First-principles data

- BaCeCuSe2S (Cmcm): r²SCAN+rVV10 magnetization M 0.00 μB per atom
- Ra3YbNb2O9 (P-3m1): r²SCAN magnetization M 0.00 μB per atom
- LaZrIn6 (P4/mmm): r²SCAN Zr NQCC (absolute value) 17.5 MHz, frequency of the uppermost Zr NQR line 5.24 MHz
- BiAlO3 (R3m): r²SCAN conduction-band density-of-states effective mass 0.70 m_0, effective conduction band density of states (300 K) 1.5e+19 cm⁻³, energy separation between the two lowest conduction bands 2.99 eV, hole effective mass m_h* 1.6 m_0, valence-band density-of-states effective mass 1.5 m_0, valence-band effective DOS at 300 K 4.8e+19 cm⁻³